First-principles data

## rutile SnO₂ [P4₂/mnm], defect pair of a hydrogen interstitial defect and antimony substituting for tin
PBE0 results
binding energy (positive if they attract) (Sb_Sn(+1) + H_i(+1) → Sb_Sn–H_i(+2)): -0.36 eV

## ZrSiO4 [I41/amd], F on O's site next to N on O's site
PBE0 results
remark: F_O–N_O(+5) may not be converged; the host may rearrange around F_O–N_O(+5); the host may rearrange around N_O(+4)
binding energy (positive if they attract) (F_O(+1) + N_O(+4) → F_O–N_O(+5)): -0.74 eV

## monoclinic HfO2 [P21/c], Ba on Hf's site next to S on O's site
hybrid DFT (HSE06) results
remark: the host may rearrange around Ba_Hf(0)
binding energy (positive if they attract) (between neutral defects): 3.03 eV

## quartz (SiO₂) [P3₂21], defect pair of phosphorus substituting for silicon and arsenic substituting for silicon
hybrid DFT (HSE06) results
binding energy (positive if they attract) (Fermi level at the valence band's top): -1.21 eV

## bixbyite In2O3 [Ia-3], Sn on In's site next to interstitial F
hybrid DFT (HSE06) results
remark: F_i can rearrange into a lower defect
binding energy (positive if they attract) (Sn_In(+1) + F_i(-1) → Sn_In–F_i(0)): 0.45 eV

## rhombohedral LaAlO3 [R-3c], N on O's site next to a vacancy of O
hybrid DFT (HSE06) results
binding energy (positive if they attract) (between neutral defects): 2.34 eV

## corundum (Al₂O₃), defect pair of calcium substituting for aluminum and carbon substituting for aluminum
hybrid DFT (HSE06) results
remark: C_Al–Ca_Al(-4) has rearranged away from the named sites; the host may rearrange around C_Al–Ca_Al(-4); C_Al–Ca_Al(-4) may not be converged; the host may rearrange around C_Al(-3)
binding energy (positive if they attract) (C_Al(-3) + Ca_Al(-1) → C_Al–Ca_Al(-4)): -0.90 eV

## α-quartz GeO₂ [P3₁21], defect pair of a germanium vacancy and phosphorus substituting for germanium
DFT (r2SCAN) results
remark: P_Ge–v_Ge(-3) may not be converged; P_Ge–v_Ge can rearrange into a lower defect; v_Ge(-4) may not be converged; v_Ge can rearrange into a lower defect
binding energy (positive if they attract) (P_Ge(+1) + v_Ge(-4) → P_Ge–v_Ge(-3)): 2.69 eV

## monoclinic ZrO₂, defect pair of a zirconium vacancy and hafnium substituting for zirconium
hybrid DFT (HSE06) results
remark: the host may rearrange around Hf_Zr–v_Zr(0); Hf_Zr–v_Zr can rearrange into a lower defect; the host may rearrange around v_Zr(0); v_Zr can rearrange into a lower defect
binding energy (positive if they attract) (Hf_Zr(0) + v_Zr(0) → Hf_Zr–v_Zr(0)): 0.01 eV

## wurtzite ZnO [P6₃mc], defect pair of sodium substituting for zinc and nitrogen substituting for oxygen
PBE0 results
remark: the host may rearrange around N_O(+3); a level of Na_Zn may be missing
binding energy (positive if they attract) (N_O(+3) + Na_Zn(-1) → N_O–Na_Zn(+2)): 1.94 eV

## cubic Y₂O₃ [Ia3̄], defect pair of zirconium substituting for yttrium and calcium substituting for yttrium
hybrid DFT (HSE06) results
binding energy (positive if they attract) (Fermi level at mid-gap): 0.37 eV
binding energy (positive if they attract) (Fermi level at the conduction band's bottom): -0.18 eV
binding energy (positive if they attract) (between neutral defects): 4.89 eV

## InGaZnO₄ [P2/m], defect pair of a hydrogen interstitial defect and a zinc vacancy, alloy with ordered site occupancy
DFT (r2SCAN) results
binding energy (positive if they attract) (v_Zn(-2) + H_i(+1) → v_Zn–H_i(-1)): 2.33 eV